| Formula | Space group | experiment | Functional | 50 K vibrational entropy [J/(mol K)] | 100 K vibrational entropy [J/(mol K)] | 200 K vibrational entropy [J/(mol K)] | 298 K vibrational entropy [J/(mol K)] | 600 K vibrational entropy [J/(mol K)] | 1000 K vibrational entropy [J/(mol K)] |
|---|---|---|---|---|---|---|---|---|---|
| CaMg2WN4 | Pmn2_1 | - | r2SCAN | 8.0 | 31.2 | 88.0 | 139.2 | 255.2 | 351.2 |
| Ba2CrTaO6 | P6_3/mmc | - | r2SCAN+U | 16 | 59 | 148 | 220 | 374 | 496 |
| CsNi2F6 | Fd-3m | - | r2SCAN+U | 31.5 | 82.8 | 177.3 | 250.2 | 396.0 | 507.6 |
| rock-salt AgBr | Fm-3m | standard entropy 107 J/(mol K) (cubic, 298 K) | r2SCAN | 26.2 | 54.0 | 86.6 | 106.2 | 140.8 | 166.2 |
| YAM (Y4Al2O9) | P2_1/c | - | r2SCAN | 15 | 63 | 178 | 279 | 499 | 681 |
| SrYCuS3 | Pnma | - | r2SCAN | 18.6 | 62.4 | 139.2 | 192.6 | 293.4 | 369.0 |
| Cu2ScInO4 | P-3m1 | - | r2SCAN | 18.4 | 55.2 | 124.8 | 182.4 | 304.8 | 402.4 |
| half-Heusler YPdSb | F-43m | - | r2SCAN | 12.6 | 42.0 | 86.1 | 114.3 | 165.6 | 203.7 |
| Li2TaNbO6 | R3 | - | r2SCAN | 8 | 35 | 109 | 176 | 325 | 446 |
| Na2S2O6·2H2O | Pnma | - | r2SCAN | 26 | 86 | 197 | 286 | 482 | 651 |
| CaSn2N2 | R-3m | - | r2SCAN+rVV10 | 11.5 | 38.5 | 89.0 | 128.5 | 208.5 | 270.5 |
| stannite Cu2HgGeS4 | I-42m | - | r2SCAN | 42.4 | 102.4 | 200.0 | 270.4 | 403.2 | 503.2 |
| γ′-tetrairon nitride (Fe4N) | - | standard entropy 37.4 cal/(mol K) (298.1 K) | r2SCAN | 10.5 | 38.5 | 90.0 | 129.0 | 207.5 | 269.0 |
| CaAs2O6 | P-31m | - | r2SCAN | 5.4 | 26.1 | 81.0 | 134.1 | 261.0 | 368.1 |
| YCuZrS4 | Imma | - | r2SCAN | 20.3 | 65.8 | 150.5 | 211.4 | 328.3 | 415.8 |
| KNaPrTaO5 | P4/nmm | - | r2SCAN | 20.7 | 65.7 | 151.2 | 218.7 | 357.3 | 468.0 |
| Zn(AsF6)F | Imma | - | r2SCAN | 29.7 | 74.7 | 153.9 | 218.7 | 355.5 | 465.3 |
| BaGeB2Se6 | P1 | - | r2SCAN | 45 | 121 | 237 | 320 | 481 | 605 |
| HfSnS4 | P2/m | - | r2SCAN+rVV10 | 25.8 | 64.2 | 135.0 | 187.2 | 286.2 | 361.8 |
| Tm6Zn23 | Fm-3m | - | r2SCAN | 128 | 412 | 835 | 1108 | 1604 | 1972 |
| Sr2Pd2In | C2/c | - | r2SCAN | 36.5 | 97.5 | 175.5 | 224.0 | 310.0 | 373.5 |
| Y3CrS6 | Pnnm | - | r2SCAN | 16 | 72 | 187 | 274 | 439 | 564 |
| rubidium cadmium chloride (RbCdCl3) | Pnma | - | r2SCAN+rVV10 | 32.5 | 83.5 | 156.0 | 203.0 | 288.5 | 352.0 |
| HfTaMoO6 | P-31c | - | r2SCAN+U | 11.7 | 41.4 | 108.9 | 169.2 | 303.3 | 412.2 |